First-principles data

r²SCAN+rVV10 gives ThIr5 (10-10) on a MgGeP2 (101) substrate a smallest cross-interface atomic separation of 2.29 Å and an interfacial dipole energy of -0.675 eV.
r²SCAN with HSE06 band edges gives N_S in chalcopyrite copper aluminium disulphide a number of unpaired electrons in the 0 charge state of 1 and a number of unpaired electrons in the -1 charge state of 0.00.
HISS predicts that indium aluminum arsenide (In5AlAs6) [P3m1] has a volume of 27.0 Å3/atom.
vdW-DF2 predicts that chalcopyrite copper thiogallate [I-42d] has a calculated E_g of 0.19 eV. Experimentally, it has a band gap of 2.4 eV (chalcopyrite, 300 K).
r²SCAN+rVV10 and r²SCAN gives Al2Se3 [Cc] (remark: signs depend on the cell's orientation) a piezoelectric constant e11 of -0.19 C/m², a piezoelectric constant e12 of 0.12 C/m², a piezoelectric constant e13 of 0.03 C/m², a piezoelectric constant e15 of -0.10 C/m², a piezoelectric constant e24 of 0.00 C/m² and a piezoelectric constant e26 of 0.08 C/m².
DFT (LDA) gives titanium gallium nitride (Ti2GaN) [R3m] (remark: without LO-TO splitting) a top zone-centre optical mode of 632 cm⁻¹.
rev-vdW-DF2 predicts that C20H16Br2 [P-1] has a calculated E_g of 3.20 eV.
PET-OMat-S (machine-learned potential) predicts that intermetallic In2AuSn2 [P3m1] has a bulk modulus B_0 of 43 GPa.
DFT-r2SCAN predicts that intermetallic Mg2AgGa [P4/mmm] has an unscreened Drude plasma frequency ħω_p of 8.24 eV, a lowest bare plasma energy over all polarisations of 7.49 eV, an energy of the lowest-lying plasmon of 11.17 eV, a plasmonic quality factor −ε_1/ε_2 at 633 nm of 2.6, an opaque-surface solar absorptance α_sol of 16 % and a daylight transmission at 10 nm thickness of 27 %.
DFT-HSE06 gives Pb3Zn2Se5 [C2/m] a calculated min. direct gap of 0.622 eV.
DFT-r2SCAN predicts that intermetallic Co2Ni [Cmcm] has a magnetization of 1.58 T and a DOS spin polarization at E_F of -61 %.
DFT-r2SCAN predicts that intermetallic Mg5Rh4Ir [P4/mmm] has an optical absorption per unit volume of a small spherical particle in water between 400 and 700 nm of 27 μm²/μm³ and an optical absorption per unit volume of a small spherical particle in water between 700 and 1350 nm of 4.4 μm²/μm³.